Calculated properties

tetragonal RhLaBN in P4/nmm
functional: GGA-PBEsol
lowest optical phonon at the zone centre (negative if imaginary): 109.7 cm⁻¹
resistivity from phonons at 300 K (along c): 18.27 μΩ cm
electrons' mean free path at 300 K: 12.77 nm

SrLuPt2Ga2 in P-3m1
functional: HSE06
lowest optical phonon at the zone centre (negative if imaginary): 67.66 cm⁻¹

trigonal Ge2Sn4Se5Te in P3m1, (11-20) in-plane biaxial strain of -0.5%
functional: r²SCAN
lowest optical phonon at the zone centre (negative if imaginary): 24.84 cm⁻¹

hexagonal Hf2N2Se in P6_3/mmc, (0001) in-plane biaxial strain of -0.75%
functional: PET-OMat-S (machine-learned potential)
lowest optical phonon at the zone centre (negative if imaginary): 51.58 cm⁻¹

tetragonal Cu8Co in I4/mmm, in the CoNi8 lattice
functional: EAM (force field)
lowest optical phonon at the zone centre (negative if imaginary): 171.4 cm⁻¹

orthorhombic Sr4SiGeO8 in F222, shear strain of +1.5% between the [100] and [001] directions
functional: PET-OMat-S (machine-learned potential)
lowest optical phonon at the zone centre (negative if imaginary): 73.39 cm⁻¹

tetragonal Pd2ZrSr in P4/mmm, (001) in-plane biaxial strain of -1.5%
functional: HSE06
lowest optical phonon at the zone centre (negative if imaginary): 63.20 cm⁻¹

orthorhombic Ir2TaB4 in Immm, in the TaCo2B4 lattice
functional: HSE06
lowest optical phonon at the zone centre (negative if imaginary): 134.6 cm⁻¹

KAgSiF6 in P312, on the lattice of RbAgSiF6
functional: GGA-PBEsol
lowest optical phonon at the zone centre (negative if imaginary): 30.83 cm⁻¹
mean electronic relative permittivity: 1.944
long-wavelength refractive index (mean over directions): 1.394
birefringence (extraordinary less ordinary index): -0.060

trigonal NaRbPH in P3m1
functional: MACE-MPA-0 (machine-learned potential)
lowest optical phonon at the zone centre (negative if imaginary): 80.47 cm⁻¹

monoclinic Nb3TaAs4O4 in Cm
functional: GGA-PBEsol
lowest optical phonon at the zone centre (negative if imaginary): -44.18 cm⁻¹

rhombohedral SnMnNa2Cl6 in R3, in the Na2MnSnBr6 lattice
functional: HSE06
lowest optical phonon at the zone centre (negative if imaginary): 19.12 cm⁻¹

ZrTi2GeO8 in I-4
functional: GGA-PBEsol
lowest optical phonon at the zone centre (negative if imaginary): 132.7 cm⁻¹

tetragonal GaAuSe2 in I-42d, in the AgGaSe2 lattice
functional: PET-MAD-S 1.6 (machine-learned potential)
lowest optical phonon at the zone centre (negative if imaginary): -34.82 cm⁻¹

hexagonal Al3Ti4 in P6/mmm, shear strain of +3% between the [1-100] and [0001] directions
functional: MACE-MPA-0 (machine-learned potential)
lowest optical phonon at the zone centre (negative if imaginary): 103.7 cm⁻¹

tetragonal AgCaSbO4 in I-4, in the CaAgAsO4 lattice
functional: GGA-PBEsol
lowest optical phonon at the zone centre (negative if imaginary): 41.98 cm⁻¹

Zn2WMoN4 in P-6m2
functional: MACE-MPA-0 (machine-learned potential)
lowest optical phonon at the zone centre (negative if imaginary): -57.47 cm⁻¹

rhombohedral AlIn4PSb4 in R3m
functional: GGA-PBEsol
lowest optical phonon at the zone centre (negative if imaginary): 25.70 cm⁻¹

trigonal Zn3Hg2MgTe6 in P3m1
functional: PET-OMAD-S+D3(BJ) (machine-learned potential)
lowest optical phonon at the zone centre (negative if imaginary): 12.56 cm⁻¹

tetragonal NbCsNa2O4 in I-42m, (001) in-plane biaxial strain of -1%
functional: vdW-DF3-opt2
lowest optical phonon at the zone centre (negative if imaginary): 92.23 cm⁻¹

rhombohedral GaMo2C in R-3m, in the Cr2GaC lattice
functional: r²SCAN
lowest optical phonon at the zone centre (negative if imaginary): 151.1 cm⁻¹

monoclinic niobium pentoxide in C2/m, uniaxially strained by +2% along [001]
functional: GGA-PBEsol
lowest optical phonon at the zone centre (negative if imaginary): 86.92 cm⁻¹
mean electronic relative permittivity: 4.225
long-wavelength refractive index (mean over directions): 2.055
experimental value: unstrained Nb2O5 (B, C2/c): refractive index 2.64 (at 632.8 nm)

rhombohedral FeGaLa2O6 in R-3
functional: GGA-PBEsol
remark: not the ground state
lowest optical phonon at the zone centre (negative if imaginary): -34.38 cm⁻¹

ZnS in P3m1, -1% biaxial strain in the (10-10) plane
functional: GGA-PBEsol
lowest optical phonon at the zone centre (negative if imaginary): 32.42 cm⁻¹

trigonal AlInAsSb in P3m1
functional: GGA-PBEsol
lowest optical phonon at the zone centre (negative if imaginary): 41.41 cm⁻¹
mean lattice thermal conductivity at 300 K: 15.88 W/(m K)
lattice thermal conductivity across the c axis at 300 K: 16.93 W/(m K)
lattice thermal conductivity along the c axis at 300 K: 13.78 W/(m K)
mean lattice thermal conductivity at 300 K with a single isotope of each element: 15.98 W/(m K)

Cd3Zn2Te5 in R3m, +3% uniaxial strain along [11-20]
functional: PET-OMat-S (machine-learned potential)
lowest optical phonon at the zone centre (negative if imaginary): 22.41 cm⁻¹

YNi3ZnAl in P2/m
functional: MACE-MPA-0 (machine-learned potential)
lowest optical phonon at the zone centre (negative if imaginary): 89.51 cm⁻¹

cubic InPd in Pm-3m, uniaxially strained by +1.6% along [110]
functional: HSE06
lowest optical phonon at the zone centre (negative if imaginary): 130.5 cm⁻¹

L12 Ru3Nb, uniaxial strain ∥ [001]: +2%, transverse dimensions constant
functional: r²SCAN
lowest optical phonon at the zone centre (negative if imaginary): 123.9 cm⁻¹

CrGa2Se4 in P-3m1
functional: r2SCAN+rVV10
lowest optical phonon at the zone centre (negative if imaginary): 13.19 cm⁻¹

tetragonal CuPt2W in P4/mmm
functional: EAM (force field)
lowest optical phonon at the zone centre (negative if imaginary): 70.40 cm⁻¹

rhombohedral CuGeBiTe in R3m
functional: HSE06
lowest optical phonon at the zone centre (negative if imaginary): 35.91 cm⁻¹